- RbEuAsS3 in P21/c: r2SCAN+rVV10 depth of the opposite-spin VBM below the overall VBM 2.00 eV, spin splitting between the conduction band edges 0.07 eV
- Ba4Mn3PuO12 in C2/m: r2SCAN+U energy separation to the next valence band of the same spin 0.02 eV
- melt-quenched amorphous Hf0.58Al0.42O0.99N0.533: r2SCAN+rVV10 (remark: a learned potential made the glass) cv (harmonic, 100 K) 0.124 J g⁻¹ K⁻¹, cv (harmonic, 150 K) 0.190 J g⁻¹ K⁻¹, cv (harmonic, 200 K) 0.246 J g⁻¹ K⁻¹, cv (harmonic, 250 K) 0.290 J g⁻¹ K⁻¹, cv (harmonic, 300 K) 0.324 J g⁻¹ K⁻¹, cv (harmonic, 400 K) 0.370 J g⁻¹ K⁻¹
- Ag2C2La5 in Pbam: DFT-r2SCAN cell volume per atom 27.3 Å^3/atom
- CaInLaZn3 in P3m1: DFT-r2SCAN E_f -0.42 eV per atom
- zircon GdO4V: DFT-r2SCAN V quadrupolar coupling magnitude 5.15 MHz, highest-frequency V NQR line 1.10 MHz, main component Vzz of the EFG tensor at O 1.95 ×10²¹ V/m², EFG asymmetry parameter η at the O site 0.72, O quadrupolar coupling magnitude 1.21 MHz, highest-frequency O NQR line 0.334 MHz
- RuTe2Y6 in P-62m: r2SCAN+rVV10 real part of the dielectric function at 633 nm 1.1, imaginary part of the dielectric constant at a wavelength of 633 nm 13
- MgAgGa3 in P21/m: DFT-r2SCAN main component Vzz of the EFG tensor at Mg 0.74 ×10²¹ V/m², EFG asymmetry parameter η at the Mg site 0.56, Mg quadrupolar coupling magnitude 3.55 MHz, highest-frequency Mg NQR line 1.01 MHz, main component Vzz of the EFG tensor at Ag -4.61 ×10²¹ V/m², EFG asymmetry parameter η at the Ag site 0.67
- OsTc in P-6m2: DFT-r2SCAN real part of the dielectric function at 633 nm 16, imaginary part of the dielectric constant at a wavelength of 633 nm 24
- C3Fe17Y2 in R-3m: DFT-r2SCAN volume dependence of the magnetic moment, ∂ln m/∂ln V 0.70, K 152 GPa
- TaMo6 in I4/mmm: DFT-r2SCAN unscreened Drude plasma energy 6.29 eV, lowest principal unscreened plasma frequency 6.09 eV, energy of the lowest plasmon mode 11.04 eV, plasmonic quality factor −ε1/ε2 at 633 nm 0.07, solar absorptance of an opaque sample 34 %, light transmittance τv of a 10 nm layer 15 %
- β-GeTe, (110) face, top layer GeTe, then GeTe: r2SCAN+rVV10 displacement of surface germanium atoms away from the middle of the slab -0.12 Å, displacement of surface tellurium atoms away from the middle of the slab 0.25 Å
- LiO8W2Y in P2/c, holes in the valence band: HSE06 with spin–orbit coupling peak relaxation-time-normalized power factor at 300 K 7.9 ×10¹⁰ W/(m K² s)
- RbCoVCl6 in C2: r2SCAN+U+rVV10 energy above the hull (EAH) 32 meV atom⁻¹, ρ 2.75 g/cm3
- CuPt-ordered GaAlAs2 in R3m: DFT-r2SCAN centre wavenumber of the strongest Raman band 256 1/cm, area percentage of the strongest Raman peak 51, differential Raman cross section per unit volume of the strongest line 1300 ×10⁻⁹ per cm per sr, total Raman scattering efficiency 2500 ×10⁻⁹ per cm per sr, average electronic dielectric constant 9.80
- Cu3S3Sr in P6_3/m: DFT-r2SCAN bulk modulus B 44 GPa
- AsBaLi in P-6m2, substitutional K on the Ba site (K_Ba): r2SCAN+rVV10 with HSE06 band edges (0/-) CTL above the VBM 0.01 eV, (0/-) CTL below the CBM 1.21 eV
- Mn5SnO8 in P1: r2SCAN+U effective valence band density of states (300 K) 5.5e+20 cm⁻³, energy separation to the next valence band of the same spin 0.01 eV, separation of the valence-band edges of the two spin channels 0.00 eV
- CsS2Tb in R-3m: r2SCAN+rVV10 cv at 298 K 0.265 J g⁻¹ K⁻¹
- O5RuSr2 in Pnma, (101) face, top layer 2 O, then Sr, O and Sr2RuO3: DFT-r2SCAN magnetic moment within the atomic spheres of the uppermost Ru atoms 0.45 Bohr magnetons
- apatite-type BrO12P3Pb5: DFT-r2SCAN average electronic dielectric constant 4.19
- ZnS(100) [F-43m] on top of LiCl(100) [Fm-3m]: r2SCAN+rVV10 with HSE06 band edges barrier height for holes going from the film to the substrate 2.69 eV, barrier height for electrons going from the substrate to the film -1.80 eV
- alpha-Al2O3 in R-3c, Ca–Cu complex (Ca_Al–Cu_i): DFT-HSE06 (remark: the host may rearrange around Ca_Al–Cu_i(-2)) μ_spin(q = -2) 0 Bohr magnetons
- SrTe3 in P-42_1m: r2SCAN+rVV10 11 component of the elastic stiffness tensor in Voigt notation 53.7 GPa, 12 component of the elastic stiffness tensor in Voigt notation 32.4 GPa, 13 component of the elastic stiffness tensor in Voigt notation 15.9 GPa, 33 component of the elastic stiffness tensor in Voigt notation 62.2 GPa, 44 component of the elastic stiffness tensor in Voigt notation 19.7 GPa, 66 component of the elastic stiffness tensor in Voigt notation 34.3 GPa